## monoclinic Y4Cr2TaSbO14 (C2/m)
r2SCAN+U results
fraction of the positive contribution to thermal expansion canceled by modes with negative Grüneisen parameters at 300 K (r2SCAN+U): 0.00 %